First-principles data

DFT (r2SCAN) gives X2-yttrium oxyorthosilicate (at 300 K) a cubic-to-harmonic force ratio in percent at classical thermal displacements of 14, a 4ph percentage of the scattering rate of heat-carrying modes of 8 and a 100 × κC/(κP + κC) of 13. DFT (r2SCAN) gives SnIn₉Ca₂ in P4/mmm a formation energy per atom of -0.24 eV/atom. r²SCAN+rVV10 gives C8H12CaN2O8 in P21/c a Ca-site Vzz of -0.89 ×10²¹ V/m², a Ca-site field-gradient asymmetry parameter of 0.10, a Ca NQCC (absolute value) of 0.874 MHz, a highest ν_NQR(Ca) of 0.187 MHz, a N-site Vzz of -8.19 ×10²¹ V/m² and a N-site field-gradient asymmetry parameter of 0.10. DFT (r2SCAN) predicts that ordered CaPt₂In₀.₅Al₁.₅ in P-4m2 (remark: elastically unstable) has a density ρ of 8.96 g cm⁻³.